silver sodium nitrite (No. 43) was studied in DFT (r2SCAN), where its vibrational Helmholtz free energy at 50 K equals 75 meV/atom, its vibrational Helmholtz free energy at 100 K equals 71 meV/atom, its vibrational Helmholtz free energy at 200 K equals 54 meV/atom, its vibrational Helmholtz free energy at 298 K equals 29 meV/atom, its vibrational Helmholtz free energy at 600 K equals -84 meV/atom and its vibrational Helmholtz free energy at 1000 K equals -285 meV/atom.

ZnInGaSe2S2 (C2) was studied in DFT (r2SCAN), where its vibrational Helmholtz free energy at 50 K equals 33 meV/atom, its vibrational Helmholtz free energy at 100 K equals 28 meV/atom, its vibrational Helmholtz free energy at 200 K equals 9 meV/atom, its vibrational Helmholtz free energy at 298 K equals -21 meV/atom, its vibrational Helmholtz free energy at 600 K equals -156 meV/atom and its vibrational Helmholtz free energy at 1000 K equals -394 meV/atom.

Within r2SCAN+rVV10, bismuth oxyfluoride (No. 62) is found to have a vibrational Helmholtz free energy at 50 K of 42 meV/atom, a vibrational Helmholtz free energy at 100 K of 39 meV/atom, a vibrational Helmholtz free energy at 200 K of 22 meV/atom, a vibrational Helmholtz free energy at 298 K of -4 meV/atom, a vibrational Helmholtz free energy at 600 K of -124 meV/atom and a vibrational Helmholtz free energy at 1000 K of -342 meV/atom.

Co2 Pt1 S4 (No. 227) was studied in DFT (r2SCAN), where its vibrational Helmholtz free energy at 50 K equals 47 meV/atom, its vibrational Helmholtz free energy at 100 K equals 45 meV/atom, its vibrational Helmholtz free energy at 200 K equals 33 meV/atom, its vibrational Helmholtz free energy at 298 K equals 12 meV/atom, its vibrational Helmholtz free energy at 600 K equals -93 meV/atom and its vibrational Helmholtz free energy at 1000 K equals -291 meV/atom.

Within r2SCAN+rVV10, MgBr2·2H2O (C2/m) is found to have a vibrational Helmholtz free energy at 50 K of 158 meV/atom, a vibrational Helmholtz free energy at 100 K of 155 meV/atom, a vibrational Helmholtz free energy at 200 K of 143 meV/atom, a vibrational Helmholtz free energy at 298 K of 123 meV/atom, a vibrational Helmholtz free energy at 600 K of 33 meV/atom and a vibrational Helmholtz free energy at 1000 K of -133 meV/atom.

Within r2SCAN+U, Al1 Co1 Ga1 O4 (No. 91) is found to have a vibrational Helmholtz free energy at 50 K of 76 meV/atom, a vibrational Helmholtz free energy at 100 K of 76 meV/atom, a vibrational Helmholtz free energy at 200 K of 70 meV/atom, a vibrational Helmholtz free energy at 298 K of 58 meV/atom, a vibrational Helmholtz free energy at 600 K of -14 meV/atom and a vibrational Helmholtz free energy at 1000 K of -162 meV/atom.

Al3 La1 O7 Sr1 (No. 35) was studied in DFT (r2SCAN), where its vibrational Helmholtz free energy at 50 K equals 76 meV/atom, its vibrational Helmholtz free energy at 100 K equals 75 meV/atom, its vibrational Helmholtz free energy at 200 K equals 66 meV/atom, its vibrational Helmholtz free energy at 298 K equals 51 meV/atom, its vibrational Helmholtz free energy at 600 K equals -30 meV/atom and its vibrational Helmholtz free energy at 1000 K equals -192 meV/atom.

Within DFT (r2SCAN), Mg6 Mn1 S8 (No. 225) is found to have a vibrational Helmholtz free energy at 50 K of 43 meV/atom, a vibrational Helmholtz free energy at 100 K of 42 meV/atom, a vibrational Helmholtz free energy at 200 K of 30 meV/atom, a vibrational Helmholtz free energy at 298 K of 9 meV/atom, a vibrational Helmholtz free energy at 600 K of -96 meV/atom and a vibrational Helmholtz free energy at 1000 K of -295 meV/atom.

Within DFT (r2SCAN), CsCl-type ErCd is found to have a vibrational Helmholtz free energy at 50 K of 14 meV/atom, a vibrational Helmholtz free energy at 100 K of 5 meV/atom, a vibrational Helmholtz free energy at 200 K of -28 meV/atom, a vibrational Helmholtz free energy at 298 K of -74 meV/atom, a vibrational Helmholtz free energy at 600 K of -258 meV/atom and a vibrational Helmholtz free energy at 1000 K of -562 meV/atom.

Within DFT (r2SCAN), Cu3 Se2 Te2 V1 (No. 35) is found to have a vibrational Helmholtz free energy at 50 K of 29 meV/atom, a vibrational Helmholtz free energy at 100 K of 24 meV/atom, a vibrational Helmholtz free energy at 200 K of 3 meV/atom, a vibrational Helmholtz free energy at 298 K of -30 meV/atom, a vibrational Helmholtz free energy at 600 K of -172 meV/atom and a vibrational Helmholtz free energy at 1000 K of -420 meV/atom.

Within r2SCAN+U, α-sodium cobalt oxide is found to have a vibrational Helmholtz free energy at 50 K of 75 meV/atom, a vibrational Helmholtz free energy at 100 K of 75 meV/atom, a vibrational Helmholtz free energy at 200 K of 69 meV/atom, a vibrational Helmholtz free energy at 298 K of 58 meV/atom, a vibrational Helmholtz free energy at 600 K of -12 meV/atom and a vibrational Helmholtz free energy at 1000 K of -159 meV/atom.

Ga1 Mo1 O6 Zr1 (No. 102) was studied in r2SCAN+U, where its vibrational Helmholtz free energy at 50 K equals 69 meV/atom, its vibrational Helmholtz free energy at 100 K equals 67 meV/atom, its vibrational Helmholtz free energy at 200 K equals 60 meV/atom, its vibrational Helmholtz free energy at 298 K equals 44 meV/atom, its vibrational Helmholtz free energy at 600 K equals -37 meV/atom and its vibrational Helmholtz free energy at 1000 K equals -201 meV/atom.

Ba2 Na2 O2 S4 U1 (No. 2) was studied in DFT (r2SCAN), where its vibrational Helmholtz free energy at 50 K equals 36 meV/atom, its vibrational Helmholtz free energy at 100 K equals 32 meV/atom, its vibrational Helmholtz free energy at 200 K equals 13 meV/atom, its vibrational Helmholtz free energy at 298 K equals -17 meV/atom, its vibrational Helmholtz free energy at 600 K equals -149 meV/atom and its vibrational Helmholtz free energy at 1000 K equals -383 meV/atom.

Within r2SCAN+U, Fe1 O4 V2 (No. 88) is found to have a vibrational Helmholtz free energy at 50 K of 68 meV/atom, a vibrational Helmholtz free energy at 100 K of 67 meV/atom, a vibrational Helmholtz free energy at 200 K of 59 meV/atom, a vibrational Helmholtz free energy at 298 K of 45 meV/atom, a vibrational Helmholtz free energy at 600 K of -35 meV/atom and a vibrational Helmholtz free energy at 1000 K of -197 meV/atom.

Ba1 Cu1 O7 Te2 (No. 40) was studied in DFT (r2SCAN), where its vibrational Helmholtz free energy at 50 K equals 64 meV/atom, its vibrational Helmholtz free energy at 100 K equals 62 meV/atom, its vibrational Helmholtz free energy at 200 K equals 51 meV/atom, its vibrational Helmholtz free energy at 298 K equals 33 meV/atom, its vibrational Helmholtz free energy at 600 K equals -60 meV/atom and its vibrational Helmholtz free energy at 1000 K equals -239 meV/atom.

Within DFT (r2SCAN), chromium nitride (No. 194) is found to have a vibrational Helmholtz free energy at 50 K of 79 meV/atom, a vibrational Helmholtz free energy at 100 K of 78 meV/atom, a vibrational Helmholtz free energy at 200 K of 74 meV/atom, a vibrational Helmholtz free energy at 298 K of 63 meV/atom, a vibrational Helmholtz free energy at 600 K of -4 meV/atom and a vibrational Helmholtz free energy at 1000 K of -146 meV/atom.

ferroelectric lithium tantalate was studied in DFT (r2SCAN), where its vibrational Helmholtz free energy at 50 K equals 69 meV/atom, its vibrational Helmholtz free energy at 100 K equals 68 meV/atom, its vibrational Helmholtz free energy at 200 K equals 60 meV/atom, its vibrational Helmholtz free energy at 298 K equals 45 meV/atom, its vibrational Helmholtz free energy at 600 K equals -36 meV/atom and its vibrational Helmholtz free energy at 1000 K equals -199 meV/atom.

Within DFT (r2SCAN), ditellurium pentoxide (No. 4) is found to have a vibrational Helmholtz free energy at 50 K of 71 meV/atom, a vibrational Helmholtz free energy at 100 K of 70 meV/atom, a vibrational Helmholtz free energy at 200 K of 61 meV/atom, a vibrational Helmholtz free energy at 298 K of 45 meV/atom, a vibrational Helmholtz free energy at 600 K of -39 meV/atom and a vibrational Helmholtz free energy at 1000 K of -205 meV/atom.

barium holmium tantalate (No. 87) was studied in DFT (r2SCAN), where its vibrational Helmholtz free energy at 50 K equals 51 meV/atom, its vibrational Helmholtz free energy at 100 K equals 48 meV/atom, its vibrational Helmholtz free energy at 200 K equals 33 meV/atom, its vibrational Helmholtz free energy at 298 K equals 10 meV/atom, its vibrational Helmholtz free energy at 600 K equals -101 meV/atom and its vibrational Helmholtz free energy at 1000 K equals -305 meV/atom.

Within DFT (r2SCAN), Ag6 O8 S1 Si1 (No. 141) is found to have a vibrational Helmholtz free energy at 50 K of 64 meV/atom, a vibrational Helmholtz free energy at 100 K of 60 meV/atom, a vibrational Helmholtz free energy at 200 K of 44 meV/atom, a vibrational Helmholtz free energy at 298 K of 20 meV/atom, a vibrational Helmholtz free energy at 600 K of -90 meV/atom and a vibrational Helmholtz free energy at 1000 K of -291 meV/atom.

C₄H₆O₄ (No. 14) was studied in r2SCAN+rVV10, where its vibrational Helmholtz free energy at 50 K equals 208 meV/atom, its vibrational Helmholtz free energy at 100 K equals 207 meV/atom, its vibrational Helmholtz free energy at 200 K equals 202 meV/atom, its vibrational Helmholtz free energy at 298 K equals 193 meV/atom, its vibrational Helmholtz free energy at 600 K equals 146 meV/atom and its vibrational Helmholtz free energy at 1000 K equals 48 meV/atom.

ordered LiTa₀.₅Nb₀.₅O₃ (No. 146) was studied in DFT (r2SCAN), where its vibrational Helmholtz free energy at 50 K equals 69 meV/atom, its vibrational Helmholtz free energy at 100 K equals 68 meV/atom, its vibrational Helmholtz free energy at 200 K equals 61 meV/atom, its vibrational Helmholtz free energy at 298 K equals 46 meV/atom, its vibrational Helmholtz free energy at 600 K equals -34 meV/atom and its vibrational Helmholtz free energy at 1000 K equals -196 meV/atom.

lutetium gallium garnet (No. 230) was studied in DFT (r2SCAN), where its vibrational Helmholtz free energy at 50 K equals 67 meV/atom, its vibrational Helmholtz free energy at 100 K equals 66 meV/atom, its vibrational Helmholtz free energy at 200 K equals 57 meV/atom, its vibrational Helmholtz free energy at 298 K equals 41 meV/atom, its vibrational Helmholtz free energy at 600 K equals -45 meV/atom and its vibrational Helmholtz free energy at 1000 K equals -213 meV/atom.

Within r2SCAN+rVV10, ordered Sr₀.₅Ca₀.₅Te₂ (No. 125) is found to have a vibrational Helmholtz free energy at 50 K of 18 meV/atom, a vibrational Helmholtz free energy at 100 K of 11 meV/atom, a vibrational Helmholtz free energy at 200 K of -19 meV/atom, a vibrational Helmholtz free energy at 298 K of -60 meV/atom, a vibrational Helmholtz free energy at 600 K of -231 meV/atom and a vibrational Helmholtz free energy at 1000 K of -517 meV/atom.

Within DFT (r2SCAN), Bi1 In2 O8 Ru1 (No. 65) is found to have a vibrational Helmholtz free energy at 50 K of 63 meV/atom, a vibrational Helmholtz free energy at 100 K of 62 meV/atom, a vibrational Helmholtz free energy at 200 K of 52 meV/atom, a vibrational Helmholtz free energy at 298 K of 34 meV/atom, a vibrational Helmholtz free energy at 600 K of -55 meV/atom and a vibrational Helmholtz free energy at 1000 K of -230 meV/atom.

Cu1 In1 Pr1 (No. 189) was studied in DFT (r2SCAN), where its vibrational Helmholtz free energy at 50 K equals 19 meV/atom, its vibrational Helmholtz free energy at 100 K equals 12 meV/atom, its vibrational Helmholtz free energy at 200 K equals -15 meV/atom, its vibrational Helmholtz free energy at 298 K equals -55 meV/atom, its vibrational Helmholtz free energy at 600 K equals -220 meV/atom and its vibrational Helmholtz free energy at 1000 K equals -499 meV/atom.

Within DFT (r2SCAN), Hf2S (P63/mmc) is found to have a vibrational Helmholtz free energy at 50 K of 33 meV/atom, a vibrational Helmholtz free energy at 100 K of 29 meV/atom, a vibrational Helmholtz free energy at 200 K of 11 meV/atom, a vibrational Helmholtz free energy at 298 K of -18 meV/atom, a vibrational Helmholtz free energy at 600 K of -149 meV/atom and a vibrational Helmholtz free energy at 1000 K of -381 meV/atom.

Ag2 Hg1 S3 Sn1 Te1 (No. 8) was studied in r2SCAN+rVV10, where its vibrational Helmholtz free energy at 50 K equals 24 meV/atom, its vibrational Helmholtz free energy at 100 K equals 16 meV/atom, its vibrational Helmholtz free energy at 200 K equals -13 meV/atom, its vibrational Helmholtz free energy at 298 K equals -53 meV/atom, its vibrational Helmholtz free energy at 600 K equals -218 meV/atom and its vibrational Helmholtz free energy at 1000 K equals -496 meV/atom.

Al8 Co1 O16 Zn3 (No. 115) was studied in r2SCAN+U, where its vibrational Helmholtz free energy at 50 K equals 84 meV/atom, its vibrational Helmholtz free energy at 100 K equals 84 meV/atom, its vibrational Helmholtz free energy at 200 K equals 79 meV/atom, its vibrational Helmholtz free energy at 298 K equals 69 meV/atom, its vibrational Helmholtz free energy at 600 K equals 5 meV/atom and its vibrational Helmholtz free energy at 1000 K equals -133 meV/atom.

Within DFT (r2SCAN), F15 In1 Zr3 (No. 167) is found to have a vibrational Helmholtz free energy at 50 K of 55 meV/atom, a vibrational Helmholtz free energy at 100 K of 53 meV/atom, a vibrational Helmholtz free energy at 200 K of 43 meV/atom, a vibrational Helmholtz free energy at 298 K of 24 meV/atom, a vibrational Helmholtz free energy at 600 K of -72 meV/atom and a vibrational Helmholtz free energy at 1000 K of -257 meV/atom.

Within DFT (r2SCAN), Cd1 Mg2 S3 (No. 43) is found to have a vibrational Helmholtz free energy at 50 K of 41 meV/atom, a vibrational Helmholtz free energy at 100 K of 38 meV/atom, a vibrational Helmholtz free energy at 200 K of 22 meV/atom, a vibrational Helmholtz free energy at 298 K of -3 meV/atom, a vibrational Helmholtz free energy at 600 K of -121 meV/atom and a vibrational Helmholtz free energy at 1000 K of -336 meV/atom.

Within DFT (r2SCAN), As2 Ba2 O8 Pd1 (No. 12) is found to have a vibrational Helmholtz free energy at 50 K of 65 meV/atom, a vibrational Helmholtz free energy at 100 K of 62 meV/atom, a vibrational Helmholtz free energy at 200 K of 49 meV/atom, a vibrational Helmholtz free energy at 298 K of 28 meV/atom, a vibrational Helmholtz free energy at 600 K of -72 meV/atom and a vibrational Helmholtz free energy at 1000 K of -259 meV/atom.